According to r2SCAN+rVV10, C12H15ClN2OS (P-1) has a V_zz at the O nucleus of 16.0 ×10²¹ V/m², an EFG asymmetry parameter η at the O site of 0.90, a size of the O NMR quadrupolar coupling C_Q of 9.89 MHz, a max. NQR freq. (O) of 2.66 MHz, a V_zz at the S nucleus of -20.5 ×10²¹ V/m² and an EFG asymmetry parameter η at the S site of 0.87. At the r2SCAN + spin-orbit coupling level, MgAuO2 (Cmmm) (remark: The undoped crystal's own electrons and holes change the coefficient by 10 μV/K or more up to 10²⁰ per cm³ at 300 K, up to 10²⁰ at 600 K and up to 10²¹ at 900 K, and the second set's often at heavier doping and lower temperature too. Those values, of which some even have their sign reversed, hang on the overlap, and on giving electrons and holes the same relaxation time. r2SCAN can close a real gap. HSE06 gives these bands a gap of 0.37 eV) shows an intrinsic thermopower at room temperature of -27 uV/K, an intrinsic thermopower at 600 K of 1 uV/K and an intrinsic thermopower at 900 K of 27 uV/K. According to r2SCAN+rVV10, Fm-3m KBr(110) on R-3 CaPtF6(01-12) has an interface separation energy of 0.38 J m-2, a shortest interatomic distance across the interface of 2.48 Å and an interface dipole potential step ΔV of -1.08 eV. According to r2SCAN with HSE06 band edges, Si on the Zn site (SiZn) in wurtzite-kesterite Cu2ZnSiS4 (under the most favorable growth conditions for the defect) (remark: further charges may be stable) has a ΔE_f(q = +2) with the Fermi energy at the VBM of -0.33 eV, a ΔE_f(q = +1) with the Fermi energy at the VBM of 0.97 eV, a ΔE_f(q = 0) with the Fermi energy at the VBM of 2.19 eV, a ΔE_f(q = -1) with the Fermi energy at the VBM of 4.88 eV, a ΔE_f(q = -2) with the Fermi energy at the VBM of 7.22 eV and a ΔE_f(q = -3) with the Fermi energy at the VBM of 9.98 eV. At the r2SCAN meta-GGA level, Li2PbO3 (C2/c) shows an average on-site harmonic force constant for lithium of 38 N/m, an average on-site harmonic force constant for lead of 367 N/m and an average on-site harmonic force constant for oxygen of 141 N/m. According to MACE-MPA-0 (machine-learned potential), Co2Ag3Cu2 (C2/m) has a bulk modulus B_0 of 107 GPa. According to r2SCAN meta-GGA, Sc2Mg3Ti2B12N (R3m) has a total magnetic moment per atom of 0.00 Bohr magnetons per atom. According to r2SCAN+rVV10, KVO3 (Pbcm) has a total magnetic moment per atom of 0.00 Bohr magnetons per atom. According to r2SCAN+U, spinel Li2NiMn3O8 has a N_V (300 K) of 2.1e+21 per cm³, a separation of the two highest valence bands in the VBM spin channel of 0.00 eV and an absolute energy difference between the majority- and minority-spin VBMs of 0.50 eV. According to r2SCAN with HSE06 band edges, interstitial N in Ca(SCN)2 (C2/c) has a (2-/3-) CTL above the VBM of 3.86 eV and a (2-/3-) CTL below the CBM of 0.74 eV. At the r2SCAN+rVV10 with HSE06 band edges level, a film of V8N(100) (P4_2/mnm) on Zn2SiO4(11-20) (R-3) (remark: this method failed a lab check: a barrier's change between two metals on one substrate) shows an n-type barrier height of 1.42 eV and a p-type barrier height of 3.44 eV. At the r2SCAN+rVV10 with HSE06 band edges level, Sb on Se's site in ScSbSe3 (P21/m) (site 2e at 0.4 0.25 0.16, in the growth that favours it most) shows a formation energy with the Fermi level at midgap of 0.69 eV.